First-principles data

| formula | theory | remark | hole barrier [eV] |
|---|---|---|---|
| a-Al₂O₃ covered by largely disordered Pb, interfacial oxygen 7 nm⁻² | r2SCAN with HSE06 band edges | a learned potential made the glass; doubtful | 3.259 |
| a-ZrO₂ covered by crystalline Ti | r2SCAN with HSE06 band edges | a learned potential made the glass; doubtful | 4.228 |
| a-ZrO₂ covered by PbW | r2SCAN with HSE06 band edges | a learned potential made the glass; doubtful | 3.70 |
| a-ZrO₂ covered by largely disordered BeZn, interfacial oxygen 7 nm⁻² | r2SCAN with HSE06 band edges | a learned potential made the glass; doubtful | 4.152 |
| a-Al₂O₃ covered by largely disordered Tl, interfacial oxygen 7 nm⁻² | r2SCAN with HSE06 band edges | a learned potential made the glass; doubtful | 3.187 |
| a-Al₂O₃ covered by W₃Zr | r2SCAN with HSE06 band edges | a learned potential made the glass; doubtful | 4.494 |
| a-Sc₀.₅Zr₀.₅O₁.₅N₀.₁₇ on GaN | r2SCAN with hybrid band edges | a learned potential made the glass | 0.571 |
| film of CoPt(100) on Bi₂Se₃(0001) | r2SCAN+rVV10 with HSE06 band edges | this method failed a lab check: a barrier's change between two metals on one substrate | 0.09 |